Q: What does SevenNet-l3i5 (machine-learned potential) give for beta-Fe₂PO₅ (I4₁/amd)?
A: The cell volume V (32 atoms) is 371.5 Å³.

Task: estimate the HSE result for cubic WMg₆ (Fm-3m).
Answer: cell volume V 607.0 Å³ and number of atoms in the cell 28

Task: estimate the optB86b-vdW result for monoclinic Pd₃Se₄Cl₂ (C2/m).
Answer: cell volume V (Z = 2) 394.9 Å³

Task: estimate the PET-MAD-S 1.6 (machine-learned potential) result for tetragonal ordered InAs₀.₂Sb₀.₈ (I-4m2).
Answer: cell volume V (20 atoms) 671.2 Å³

Q: What does r²SCAN+rVV10 give for monoclinic Ag₂TiSnO₆ (P2)?
A: The cell volume V (Z = 8) is 988.8 Å³ and the volume per atom is 12.36 Å³.

Q: What does r²SCAN give for TlGa(SO4)2 (P-3)?
A: The cell volume V (12 atoms) is 165.6 Å³.

Task: estimate the SevenNet-l3i5 (machine-learned potential) result for orthorhombic Pd₃Ni₅ (Cmmm).
Answer: cell volume V (16 atoms) 204.8 Å³

Task: estimate the HSE result for monoclinic Sc₂InGa₃N₆ (Pm).
Answer: cell volume V 126.4 Å³ and number of atoms in the cell 12